{"formula": "BaPt4Al4", "sg": "I4/m", "xc": "r2SCAN", "shortest Pt–Al bond length [angstrom]": 2.48, "shortest Ba–Pt bond length [angstrom]": 3.28}